1. triclinic Zn₃Cu₈Si (P1, #1): r²SCAN ρλ figure of merit along the worst transport axis 11.2 ×10⁻¹⁶ Ω m²
2. monoclinic Zn₆Ag₂Pt (C2/c, #15): r²SCAN ρλ figure of merit along the worst transport axis 12.8 ×10⁻¹⁶ Ω m²
3. tetragonal CoYBN (P4/nmm, #129): r²SCAN ρλ figure of merit along the worst transport axis 39.7 ×10⁻¹⁶ Ω m²
4. La6NiPt2 (P21/c): r²SCAN ρλ figure of merit along the worst transport axis 36.7 ×10⁻¹⁶ Ω m², charge-current spin polarization Pj -7 %
5. orthorhombic GaCuAu₂ (Amm2, #38): r²SCAN ρλ figure of merit along the worst transport axis 10.3 ×10⁻¹⁶ Ω m²
6. monoclinic La₄PCl₅ (C2/m, #12): r²SCAN+rVV10 ρλ figure of merit along the worst transport axis 220 ×10⁻¹⁶ Ω m²
7. orthorhombic Bi₅Rh₃La₂ (Cmc2₁, #36): r²SCAN+rVV10 ρλ figure of merit along the worst transport axis 94.6 ×10⁻¹⁶ Ω m²
8. monoclinic Al₃Zn₂La (C2/m, #12): r²SCAN ρλ figure of merit along the worst transport axis 43.0 ×10⁻¹⁶ Ω m²
9. hexagonal Pt₆Ca₂Si₃ (P6̄2m, #189): r²SCAN ρλ figure of merit along the worst transport axis 28.8 ×10⁻¹⁶ Ω m²
10. monoclinic PtLa₂ (C2/m, #12): r²SCAN ρλ figure of merit along the worst transport axis 30.9 ×10⁻¹⁶ Ω m², charge-current spin polarization Pj -6 %
11. monoclinic PtPd₂V (P2₁/m, #11): r²SCAN ρλ figure of merit along the worst transport axis 25.5 ×10⁻¹⁶ Ω m²
12. rhombohedral CmAuAl₄Ge₂ (R3̄m, #166): r²SCAN ρλ figure of merit along the worst transport axis 139 ×10⁻¹⁶ Ω m², charge-current spin polarization Pj 28 %